Simulation summary

Crystal & Space group & Functional & Result \\
\hline
LaWBO$_6$ & P2$_1$ & DFT-r2SCAN & unit cell volume 230.9 Å³; number of formula units Z 2 \\
Pb$_3$CdS$_2$Se$_2$ & R3m & DFT-PBEsol & unit cell volume (hexagonal axes) 610.0 Å³; number of atoms in the cell 24; volume per atom 25.42 Å³ \\
InSeCl7 & P1 & r2SCAN+D3(BJ) & unit cell volume (18 atoms) 506.1 Å³ \\
YBiSe$_2$F$_2$ & Pm & DFT (LDA) & unit-cell volume 116.2 Å³; number of formula units Z 1 \\
Fe$_4$PtNi intermetallic & Cmmm & DFT-r2SCAN & unit-cell volume 149.3 Å³; number of formula units Z 2 \\
Li$_2$Sr$_6$Cd intermetallic & Fmmm & DFT-r2SCAN & unit cell volume 1545 Å³; number of formula units Z 4 \\
WCoNi$_2$ intermetallic & F$\bar{4}$3m & DFT-PBEsol & volume of the conventional unit cell (16 atoms) 185.2 Å³ \\
AlAg intermetallic & Pm$\bar{3}$m & SCAN & unit-cell volume (Z = 1) 31.81 Å³ \\
InB2P2As & I-4m2 & SevenNet-0 (machine-learned potential) & cell volume (Z = 2) 194.2 Å³ \\
tin bismuth selenide (SnBi$_2$Se$_4$) & I$\bar{4}$m2 & DFT-PBE & conventional cell volume 426.8 Å³; number of atoms in the cell 14 \\
K$_2$PbSnGeSe$_4$ & Cm & PET-MAD-S 1.6 (machine-learned potential) & cell volume V (18 atoms) 537.2 Å³ \\
Y2Al3Ge2 & C2/m & DFT-r2SCAN & unit cell volume (Z = 2) 276.5 Å³ \\
silver copper aluminum sulfide (AgCuAl$_2$S$_4$) & I$\bar{4}$2m & DFT-PBEsol & cell volume V (Z = 2) 308.7 Å³ \\
LiIr intermetallic & Pmmn & DFT-r2SCAN & unit cell volume 53.72 Å³; number of atoms in the cell 4 \\
wurtzite GaP & P6$_3$mc & DFT-PBE & cell volume 83.44 Å³; number of formula units Z 2; volume per atom 20.86 Å³ \\
Sr$_5$O$_2$(AsO$_4$)$_2$ & P2$_1$ & HSEsol & unit-cell volume 542.0 Å³; number of atoms in the cell 34 \\
ordered Cs$_{0.5}$K$_{0.5}$CdAs & C2/m & DFT-PBEsol & unit-cell volume 379.0 Å³; number of atoms in the cell 12 \\
tantalum gallium silicide (Ta$_2$GaSi) & P6$_3$/mmc & DFT-r2SCAN & cell volume 139.3 Å³; number of formula units Z 2; volume per atom 17.41 Å³ \\
Y2ZrScSn4 & Cm & DFT-PBEsol & volume of the conventional unit cell (16 atoms) 393.4 Å³; volume per atom 24.59 Å³ \\
magnesium iron hydride (MgFeH$_3$) & Pm$\bar{3}$m & DFT-r2SCAN & volume of the conventional unit cell (5 atoms) 35.45 Å³ \\
Na$_3$Bi$_2$SbS$_6$ & C2/m & DFT-r2SCAN & unit-cell volume (24 atoms) 565.2 Å³ \\
Li$_6$NBr$_3$ & P$\bar{3}$m1 & DFT-PBEsol & conventional cell volume (10 atoms) 159.0 Å³ \\
TiMoSi & Pnma & DFT-r2SCAN & conventional cell volume (Z = 4) 181.6 Å³; volume per atom 15.13 Å³ \\
Li$_3$MnSbO$_6$ & C2 & r2SCAN+U & unit cell volume (22 atoms) 215.8 Å³ \\